Simulation summary

BaCu2Ge2O7 [#62] by DFT (r2SCAN) → average spin moment per Cu atom including induced moments 0.88 μB
AgMg2GaTe4 [I-42m] by an optimally tuned hybrid with spin-orbit coupling → theoretical E_gap 2.47 eV
SbAsSe3 [#62], point defect v_Sb by hybrid DFT (HSE06) → (-/3-) transition level above the valence band 0.44 eV, (-/3-) transition level below the conduction band 0.49 eV
Ba2CdWO6 [#87], under 4 GPa pressure by hybrid DFT (HSE06) → a 5.828 Å, c-axis lattice parameter 8.327 Å, ρ 7.831 g cm⁻³, ⟨dNN⟩ 2.111 Å, minimum first-shell coordination distance d_min of Cd 2.247 Å, longest center-to-vertex distance in the Cd coordination polyhedron 2.256 Å
Ag3CdF6 [P21/c] by DFT (r2SCAN) → magnetic moment 0.00 μB/atom
ordered Mg0.5Cd0.5Se [#8] by r²SCAN+rVV10 → splitting of the top two valence bands 0.00 eV
CaMnCoGe2 [#119] by DFT (r2SCAN) → elastic constant C11 145 GPa, elastic constant C12 17.5 GPa, elastic constant C13 51.6 GPa, elastic constant C33 152 GPa, elastic constant C44 58.8 GPa, elastic constant C66 51.8 GPa
Li5Mn3(PO4)4 [#6] by hybrid DFT (HSE06) → theoretical E_gap 0.00 eV
hexagonal BaAg5(10-10) on a cubic ZrN(100) substrate by r²SCAN+rVV10 → W_sep 1.47 J/m^2, minimum interfacial distance 2.37 Å, work function difference (BaAg5 minus ZrN) 2.02 eV
CaIn(PO4)2 [C2/m] by DFT (r2SCAN) → elastic shear modulus 32.7 GPa, Young's modulus 85.1 GPa, Poisson's ratio σ 0.30, ρ 3.66 g cm⁻³, bulk modulus 65.2 GPa
LaYAs2 [#166] by r²SCAN+rVV10 → elastic constant C11 139 GPa, elastic constant C12 39.0 GPa, elastic constant C13 52.4 GPa, elastic constant C33 128 GPa, elastic constant C44 63.9 GPa, elastic constant C14 18.8 GPa
ordered Ge0.25Si0.75 [#115], point defect Cu_i by r²SCAN, against HSE06's band edges → defect donor level below the conduction band edge 0.16 eV, trap depth of the deepest defect level, relative to the nearest band edge 0.16 eV